Simulation summary

r2SCAN+rVV10 predicts that K2PuSnTe4 in #10 has an atomic volume of 36 A^3/atom.

AM05 predicts that FrKBr2 in #166 has a calculated E_gap of 4.0 eV.

r2SCAN predicts that YPt4Au in #216 has a volume-specific absorption cross-section σ_abs/V of a small sphere in H₂O (400–700 nm) of 12 μm²/μm³ and a volume-specific absorption cross-section σ_abs/V of a small sphere in H₂O (700–1350 nm) of 5.2 μm²/μm³.

r2SCAN with HSE06 band edges predicts that the point defect Nb_Si in MgSiAsP in #9 has a (+/0) charge transition level above the VBM of 0.86 eV, a (+/0) charge transition level below the CBM of 1.00 eV, a (0/-) charge transition level above the VBM of 1.76 eV and a (0/-) charge transition level below the CBM of 0.11 eV.

PBEsol predicts that SrIrCoSi2 in #119 has a lowest zone-center optical phonon frequency (negative if imaginary) of 141.5 cm-1, a ρph(300 K) in the ab plane of 22.84 μΩ cm, a c-axis electron-phonon resistivity at 300 K of 12.01 μΩ cm, an electron-phonon mass enhancement parameter λ of 0.226 and a mean free path of electrons at 300 K of 11.76 nm.

r2SCAN+rVV10 gives amorphous Ge37In20Se43 (remark: a learned potential made the glass; its conductivities tend to be high) a Cahill-Watson-Pohl minimum thermal conductivity at T = 300 K of 0.40 W m-1 K-1, a high-temperature minimum thermal conductivity (Cahill model) of 0.41 W m-1 K-1, a compressional wave velocity of 3.13 km/s and a transverse sound velocity vt of 1.69 km/s.

r2SCAN gives ScPd4In3 in #139 a lightness in the CIE L*a*b* color space of 77, a CIELAB a* of -1, a CIE b* of 4 and a C* value in CIELAB color space of 4.

r2SCAN+rVV10 predicts that In4SSe in #12 has a compression modulus of 37 GPa.

HSE06 + spin-orbit coupling predicts that electron carriers in chernovite (yttrium orthoarsenate) has a max. power factor/τ (T = 300 K) of 2.8 ×10¹⁰ W/(m K² s), a max. power factor/τ (T = 600 K) of 7.8 ×10¹⁰ W/(m K² s) and a max. power factor/τ (T = 900 K) of 14 ×10¹⁰ W/(m K² s).

r2SCAN+U and HSE06 gives Co3FeS4 in #215 an ε∞ of 6.88, a vibrational part of the static dielectric constant of 2.91, an index of refraction of 2.62, a birefringence of 0.209, a normal-incidence reflectance below the band gap of 0.201 and an electronic part of the polarisability (αel) of 26.1 Å³ per formula unit.

r2SCAN gives the cadmium 3d core state in černýite (copper cadmium tin sulphide) (reference: cadmium, in space group 194) a binding energy relative to the valence band maximum of 405.14 eV, a core-level binding energy shift of -0.06 eV, a core-level shift excluding final-state screening of -0.94 eV and a final-state contribution to the core-level shift of 0.88 eV.

r2SCAN predicts that Ti2Pd4Cu3 in #12 has a mean imaginary part of the interband dielectric function from 800 to 2500 nm of 32.

HSE06 predicts that interfacial antimony impurity on silicon lattice sites, TiSi(010) on Si(110) (incorporated dose: 1.59x10^14 at/cm2) (remark: an idealized interface; the same calculation in r2SCAN failed its lab check) has an electron SBH of 0.41 eV and a p-type Schottky barrier height of 0.74 eV.

r2SCAN predicts that Ba3Mo2O9 in #167 has an atomic volume of 15 A^3/atom.

PBE0 predicts that the O_i-C_Al associate in alpha-aluminum(III) oxide in #167 (remark: some electrons of C_Al–O_i(-5) may be the host's own; C_Al–O_i(-5) may not be converged; C_Al–O_i(-7) is lower with its parts further apart; the host may rearrange around C_Al–O_i(-7); some electrons of C_Al–O_i(-7) may be the host's own; C_Al–O_i(-7) may not be converged) has a (5-/7-) charge transition level above the VBM of 8.06 eV.

r2SCAN gives Ca2(Se2O5)(SeO3) in #2 a root-mean-square displacement of oxygen atoms along a at 298 K of 0.121 Å, a root-mean-square displacement of oxygen atoms along b at 298 K of 0.120 Å and a r.m.s. amplitude of thermal vibration of O along the c-axis at T = 298 K of 0.123 Å.